crystal, symmetry, case, functional, remark, surface ionization energy [eV], measured
(110) zinc-blende InSb surface, -, -, r2SCAN, -, 4.73, "surface ionisation energy = 4.77 eV (single crystal, (110) face, 300 K, p-type, 5e14 cm-3, photoelectric emission)"
(130) orthorhombic PrFeO4 surface, No. 36, -, r2SCAN, 4f levels left out, 5.61, -
(100) monoclinic MgPbS2 surface, No. 12, slab thickness = 5.6 Å, PBEsol, -, 4.70, -
(100) orthorhombic Si3CO4 surface, No. 63, -, r2SCAN, -, 6.35, -
(11-1) monoclinic LaTaO4 surface, No. 15, "outermost layer O, subsurface La, from the bulk band edges", HSE06, -, 6.19, -
Sr2InNbO6, P21/c, "(010) surface, ending in O over O and Sr, from the bulk band edges", r2SCAN, -, 6.84, -
(011) FeVO4-II surface, -, "outermost layer 3 O, subsurface O, from the bulk band edges", r2SCAN+U, -, 8.32, -
(101) monoclinic ordered GeTe0.2Se0.8 surface, No. 12, "outermost layer Ge5TeSe4, subsurface Ge5TeSe4, from the bulk band edges", r2SCAN, -, 3.90, -
(11-20) rhombohedral La2CoAlO6 surface, No. 148, slab thickness = 8.0 Å, EV93, -, 4.53, -
KBaAsO4, Pnma, "(100) surface, ending in Ba (out of BaO) over O (out of BaO), K, O, 2 O, As, As, 2 O, O, K, BaO, BaO and K, from the bulk band edges", HSE06, -, 5.53, -
CaSnSiO5, C2/c, "(110) surface, ending in O over CaSiO, from the bulk band edges", r2SCAN, -, 7.69, -
MgY2F8, C2/m, "(001) surface, 8.6 Å film", TASK, -, 8.40, -
(001) orthorhombic CsMn2V2O7Cl surface, No. 28, "outermost layer Cs, subsurface 2 O, from the bulk band edges", HSE06, -, 4.03, -
SrLaAgTe3, Cmcm, "(011) surface, ending in Ag over Te, from the bulk band edges", r2SCAN+rVV10, -, 5.56, -
(100) tetragonal MgMnGa4Se8 surface, No. 81, "outermost layer Se, subsurface half a plane of Se and MnGa2, from the bulk band edges", r2SCAN+rVV10, -, 6.68, -
(110) tetragonal BeSnSb2 surface, No. 122, "outermost layer Sb, subsurface BeSn, from the bulk band edges", r2SCAN+rVV10, -, 4.67, -